Simulation summary

compound	space group	method	result
MnOs	P-6m2	r²SCAN	volume of the conventional unit cell (Z = 1) 27.38 Å³; volume per atom 13.69 Å³
Sr2LuBiO6	Fm-3m	HSE	volume of the conventional unit cell 596.5 Å³; number of atoms in the cell 40
Ca2N	R-3m	PET-MAD-S 1.6 (machine-learned potential)	volume of the conventional unit cell (hexagonal axes, 9 atoms) 214.8 Å³
SrPdAs	I4_1md	r²SCAN	volume of the conventional unit cell 280.8 Å³; number of formula units Z 4; volume per atom 23.40 Å³
NiPdGe2	Pmc2_1	r²SCAN	volume of the conventional unit cell 117.6 Å³; number of formula units Z 2
scheelite-type rubidium pertechnetate	-	HSEsol	volume of the conventional unit cell 442.3 Å³; number of atoms in the cell 24
niobium ditelluride	Cm	rVV10	volume of the conventional unit cell 168.4 Å³; number of atoms in the cell 6; volume per atom 28.07 Å³
Cs2Rb2OBr2	I4/mmm	HSE	volume of the conventional unit cell (Z = 2) 558.9 Å³
KMnSn3O8	Cm	r2SCAN+U	volume of the conventional unit cell 342.2 Å³; number of atoms in the cell 26
CuAl2-type AgIn2	-	r²SCAN	volume of the conventional unit cell (12 atoms) 268.9 Å³
NaInSn2	P2_12_12_1	r²SCAN	volume of the conventional unit cell 480.2 Å³; number of atoms in the cell 16; volume per atom 30.01 Å³
MnFe2Ga3	Cmmm	r2SCAN+rVV10	volume of the conventional unit cell 156.9 Å³; number of atoms in the cell 12